Simulation summary

- CaRuP (P4/nmm, #129): optB88-vdW cell volume V 112.2 Å³, number of atoms in the cell 6, volume per atom 18.70 Å³
- BaIn2Bi2 (R-3m, #166): r2SCAN+rVV10 unit cell volume (hexagonal axes, 15 atoms) 561.0 Å³, volume per atom 37.40 Å³
- Ag3TlTiS4 (P-43m): PET-OMAD-S (machine-learned potential) conventional cell volume 222.7 Å³, number of atoms in the cell 9
- ScInGaN3 (P3m1): PET-MAD-S 1.6 (machine-learned potential) volume of the unit cell (6 atoms) 66.24 Å³